{"compound": "monoclinic Mg3In4Bi5", "space_group": "C2/m, #12", "method": "r²SCAN+rVV10", "energy above hull (E_hull) [meV atom⁻¹]": 113, "cohesive energy [eV per atom]": 2.43, "DOS(EF) [per eV per atom]": 0.34, "unrenormalized Sommerfeld coefficient γ0 [mJ/(mol K²)]": 9.7, "mass density [g/cm³]": 7.63, "formation enthalpy with spin-orbit coupling [eV per atom]": -0.036}
{"compound": "trigonal Sr3TiNb2O9", "space_group": "P-3m1, #164", "method": "r²SCAN+U", "energy above hull (E_hull) [meV atom⁻¹]": 2, "DOS(EF) [per eV per atom]": 0.24, "unrenormalized Sommerfeld coefficient γ0 [mJ/(mol K²)]": 8.4, "mass density [g/cm³]": 5.55}
{"compound": "orthorhombic Hf2RuPt", "space_group": "Cmcm, #63", "method": "r2SCAN", "energy above hull (E_hull) [meV atom⁻¹]": 52, "cohesive energy [eV per atom]": 7.17, "DOS(EF) [per eV per atom]": 0.28, "unrenormalized Sommerfeld coefficient γ0 [mJ/(mol K²)]": 2.64, "mass density [g/cm³]": 15.16, "formation enthalpy with spin-orbit coupling [eV per atom]": -0.995}
{"compound": "monoclinic La2Cu2Al3", "space_group": "C2/m, #12", "method": "r2SCAN", "energy above hull (E_hull) [meV atom⁻¹]": 33, "cohesive energy [eV per atom]": 4.19, "DOS(EF) [per eV per atom]": 0.53, "unrenormalized Sommerfeld coefficient γ0 [mJ/(mol K²)]": 8.82, "mass density [g/cm³]": 5.56}
{"compound": "hexagonal Zr6RuGa2", "space_group": "P-62m, #189", "method": "r2SCAN", "energy above hull (E_hull) [meV atom⁻¹]": 40, "cohesive energy [eV per atom]": 5.60, "DOS(EF) [per eV per atom]": 0.97, "unrenormalized Sommerfeld coefficient γ0 [mJ/(mol K²)]": 20.61, "mass density [g/cm³]": 7.17}
{"compound": "orthorhombic Nb5Bi", "space_group": "Cmmm, #65", "method": "r2SCAN", "energy above hull (E_hull) [meV atom⁻¹]": 55, "cohesive energy [eV per atom]": 5.72, "DOS(EF) [per eV per atom]": 0.76, "unrenormalized Sommerfeld coefficient γ0 [mJ/(mol K²)]": 10.74, "mass density [g/cm³]": 9.80, "formation enthalpy with spin-orbit coupling [eV per atom]": 0.046}
{"compound": "rhombohedral Y2Mg2Cu15", "space_group": "R-3m, #166", "method": "r2SCAN", "energy above hull (E_hull) [meV atom⁻¹]": 45, "cohesive energy [eV per atom]": 3.81, "DOS(EF) [per eV per atom]": 0.52, "unrenormalized Sommerfeld coefficient γ0 [mJ/(mol K²)]": 23.2, "mass density [g/cm³]": 7.35}
{"compound": "tetragonal ScV4Mn5", "space_group": "P4/mmm, #123", "method": "r2SCAN", "energy above hull (E_hull) [meV atom⁻¹]": 25, "cohesive energy [eV per atom]": 4.06, "DOS(EF) [per eV per atom]": 0.77, "unrenormalized Sommerfeld coefficient γ0 [mJ/(mol K²)]": 18.2, "mass density [g/cm³]": 5.95}
{"compound": "rhombohedral La4Ag2InGa", "space_group": "R-3m, #166", "method": "r2SCAN", "energy above hull (E_hull) [meV atom⁻¹]": 15, "cohesive energy [eV per atom]": 3.80, "DOS(EF) [per eV per atom]": 0.79, "unrenormalized Sommerfeld coefficient γ0 [mJ/(mol K²)]": 14.96, "mass density [g/cm³]": 6.94}
{"compound": "hexagonal Sr2Mg6Ga3", "space_group": "P-62m, #189", "method": "r2SCAN", "energy above hull (E_hull) [meV atom⁻¹]": 71, "cohesive energy [eV per atom]": 2.25, "DOS(EF) [per eV per atom]": 0.57, "unrenormalized Sommerfeld coefficient γ0 [mJ/(mol K²)]": 14.7, "mass density [g/cm³]": 3.10}
{"compound": "K3YF7", "space_group": "Cm", "method": "r2SCAN", "energy above hull (E_hull) [meV atom⁻¹]": 71, "cohesive energy [eV per atom]": 4.39, "DOS(EF) [per eV per atom]": 0.21, "unrenormalized Sommerfeld coefficient γ0 [mJ/(mol K²)]": 5.5, "mass density [g/cm³]": 2.83}
{"compound": "trigonal In2Ga6Sn", "space_group": "P-3m1, #164", "method": "r2SCAN", "energy above hull (E_hull) [meV atom⁻¹]": 110, "cohesive energy [eV per atom]": 2.68, "DOS(EF) [per eV per atom]": 0.35, "unrenormalized Sommerfeld coefficient γ0 [mJ/(mol K²)]": 7.38, "mass density [g/cm³]": 6.58, "formation enthalpy with spin-orbit coupling [eV per atom]": 0.112}
{"compound": "monoclinic Ni8Pt2Zn", "space_group": "C2/m, #12", "method": "r2SCAN", "energy above hull (E_hull) [meV atom⁻¹]": 62, "cohesive energy [eV per atom]": 4.64, "DOS(EF) [per eV per atom]": 0.91, "unrenormalized Sommerfeld coefficient γ0 [mJ/(mol K²)]": 23.5, "mass density [g/cm³]": 11.94, "formation enthalpy with spin-orbit coupling [eV per atom]": -0.085}
{"compound": "cubic CaLaB12", "space_group": "Fm-3m, #225", "method": "r2SCAN", "energy above hull (E_hull) [meV atom⁻¹]": 1, "cohesive energy [eV per atom]": 6.29, "DOS(EF) [per eV per atom]": 0.07, "unrenormalized Sommerfeld coefficient γ0 [mJ/(mol K²)]": 2.4, "mass density [g/cm³]": 3.60}
{"compound": "La2MnIr4Ge3", "space_group": "P-4m2", "method": "r2SCAN", "energy above hull (E_hull) [meV atom⁻¹]": 0.0, "cohesive energy [eV per atom]": 5.95, "DOS(EF) [per eV per atom]": 0.56, "unrenormalized Sommerfeld coefficient γ0 [mJ/(mol K²)]": 13.2, "mass density [g/cm³]": 11.73, "formation enthalpy with spin-orbit coupling [eV per atom]": -0.820}
{"compound": "orthorhombic LaAuGa", "space_group": "Pnma, #62", "method": "r2SCAN", "energy above hull (E_hull) [meV atom⁻¹]": 43, "cohesive energy [eV per atom]": 4.26, "DOS(EF) [per eV per atom]": 0.84, "unrenormalized Sommerfeld coefficient γ0 [mJ/(mol K²)]": 5.91, "mass density [g/cm³]": 9.63, "formation enthalpy with spin-orbit coupling [eV per atom]": -0.888}
{"compound": "tetragonal Y2Sc2Si2O", "space_group": "I4/mmm, #139", "method": "r2SCAN", "energy above hull (E_hull) [meV atom⁻¹]": 0.0, "cohesive energy [eV per atom]": 5.62, "DOS(EF) [per eV per atom]": 0.37, "unrenormalized Sommerfeld coefficient γ0 [mJ/(mol K²)]": 6.16, "mass density [g/cm³]": 4.12}
{"compound": "tetragonal Sc2NiZn", "space_group": "P4/mmm, #123", "method": "r2SCAN", "energy above hull (E_hull) [meV atom⁻¹]": 30, "cohesive energy [eV per atom]": 3.95, "DOS(EF) [per eV per atom]": 0.68, "unrenormalized Sommerfeld coefficient γ0 [mJ/(mol K²)]": 6.40, "mass density [g/cm³]": 5.24}
{"compound": "orthorhombic Yb3SiO", "space_group": "Pnma, #62", "method": "r2SCAN", "energy above hull (E_hull) [meV atom⁻¹]": 0.0, "cohesive energy [eV per atom]": 4.35, "DOS(EF) [per eV per atom]": 0.35, "unrenormalized Sommerfeld coefficient γ0 [mJ/(mol K²)]": 4.10, "mass density [g/cm³]": 9.33, "formation enthalpy with spin-orbit coupling [eV per atom]": -1.630}
{"compound": "La2NiGa3", "space_group": "Cm", "method": "r2SCAN", "energy above hull (E_hull) [meV atom⁻¹]": 86, "cohesive energy [eV per atom]": 4.14, "DOS(EF) [per eV per atom]": 0.67, "unrenormalized Sommerfeld coefficient γ0 [mJ/(mol K²)]": 9.48, "mass density [g/cm³]": 7.04}
{"compound": "monoclinic Ti3Nb2Co2", "space_group": "C2/m, #12", "method": "r2SCAN", "energy above hull (E_hull) [meV atom⁻¹]": 123, "cohesive energy [eV per atom]": 5.31, "DOS(EF) [per eV per atom]": 0.61, "unrenormalized Sommerfeld coefficient γ0 [mJ/(mol K²)]": 10.08, "mass density [g/cm³]": 6.90}
{"compound": "hexagonal Zr3Nb2Ir3", "space_group": "P6_3/mcm, #193", "method": "r2SCAN", "energy above hull (E_hull) [meV atom⁻¹]": 0.0, "cohesive energy [eV per atom]": 7.18, "DOS(EF) [per eV per atom]": 0.85, "unrenormalized Sommerfeld coefficient γ0 [mJ/(mol K²)]": 15.92, "mass density [g/cm³]": 11.67, "formation enthalpy with spin-orbit coupling [eV per atom]": -0.770}
{"compound": "triclinic Mn(O2)F4", "space_group": "P-1, #2", "method": "r²SCAN+rVV10", "energy above hull (E_hull) [meV atom⁻¹]": 77, "cohesive energy [eV per atom]": 3.62, "DOS(EF) [per eV per atom]": 0.32, "unrenormalized Sommerfeld coefficient γ0 [mJ/(mol K²)]": 5.25, "mass density [g/cm³]": 3.08}
{"compound": "Ca2SnBi5", "space_group": "Cmmm", "method": "r²SCAN+rVV10", "energy above hull (E_hull) [meV atom⁻¹]": 70, "cohesive energy [eV per atom]": 2.99, "DOS(EF) [per eV per atom]": 0.51, "unrenormalized Sommerfeld coefficient γ0 [mJ/(mol K²)]": 9.68, "mass density [g/cm³]": 8.73, "formation enthalpy with spin-orbit coupling [eV per atom]": -0.408}
{"compound": "orthorhombic SrZn5", "space_group": "Pnma, #62", "method": "r2SCAN", "energy above hull (E_hull) [meV atom⁻¹]": 0.0, "cohesive energy [eV per atom]": 1.79, "DOS(EF) [per eV per atom]": 0.39, "unrenormalized Sommerfeld coefficient γ0 [mJ/(mol K²)]": 5.46, "mass density [g/cm³]": 6.13}
{"compound": "rhombohedral La6HfO12", "space_group": "R-3, #148", "method": "r2SCAN", "energy above hull (E_hull) [meV atom⁻¹]": 96, "cohesive energy [eV per atom]": 6.83, "DOS(EF) [per eV per atom]": 0.47, "unrenormalized Sommerfeld coefficient γ0 [mJ/(mol K²)]": 21.3, "mass density [g/cm³]": 6.45, "formation enthalpy with spin-orbit coupling [eV per atom]": -3.464}
{"compound": "tetragonal Zn6Al", "space_group": "P4/nbm, #125", "method": "r2SCAN", "energy above hull (E_hull) [meV atom⁻¹]": 122, "cohesive energy [eV per atom]": 1.65, "DOS(EF) [per eV per atom]": 0.23, "unrenormalized Sommerfeld coefficient γ0 [mJ/(mol K²)]": 3.85, "mass density [g/cm³]": 6.40}
{"compound": "ThRhGa", "space_group": "P-62m", "method": "r2SCAN", "energy above hull (E_hull) [meV atom⁻¹]": 0.0, "cohesive energy [eV per atom]": 5.69, "DOS(EF) [per eV per atom]": 0.59, "unrenormalized Sommerfeld coefficient γ0 [mJ/(mol K²)]": 4.17, "mass density [g/cm³]": 11.02, "formation enthalpy with spin-orbit coupling [eV per atom]": -0.966}
{"compound": "orthorhombic Ga5Sn", "space_group": "Immm, #71", "method": "r2SCAN", "energy above hull (E_hull) [meV atom⁻¹]": 139, "cohesive energy [eV per atom]": 2.77, "DOS(EF) [per eV per atom]": 0.46, "unrenormalized Sommerfeld coefficient γ0 [mJ/(mol K²)]": 6.54, "mass density [g/cm³]": 6.44, "formation enthalpy with spin-orbit coupling [eV per atom]": 0.140}
{"compound": "hexagonal Sc3Pd2Au3", "space_group": "P-62m, #189", "method": "r2SCAN", "energy above hull (E_hull) [meV atom⁻¹]": 39, "cohesive energy [eV per atom]": 4.67, "DOS(EF) [per eV per atom]": 0.68, "unrenormalized Sommerfeld coefficient γ0 [mJ/(mol K²)]": 12.88, "mass density [g/cm³]": 10.62, "formation enthalpy with spin-orbit coupling [eV per atom]": -0.867}
{"compound": "tetragonal Zr2V2SnSi", "space_group": "P4mm, #99", "method": "r2SCAN", "energy above hull (E_hull) [meV atom⁻¹]": 70, "cohesive energy [eV per atom]": 5.35, "DOS(EF) [per eV per atom]": 0.45, "unrenormalized Sommerfeld coefficient γ0 [mJ/(mol K²)]": 6.30, "mass density [g/cm³]": 6.58, "formation enthalpy with spin-orbit coupling [eV per atom]": -0.573}
{"compound": "orthorhombic La2Ag5Ga3", "space_group": "Ibam, #72", "method": "r2SCAN", "energy above hull (E_hull) [meV atom⁻¹]": 84, "cohesive energy [eV per atom]": 3.42, "DOS(EF) [per eV per atom]": 0.61, "unrenormalized Sommerfeld coefficient γ0 [mJ/(mol K²)]": 14.5, "mass density [g/cm³]": 7.92}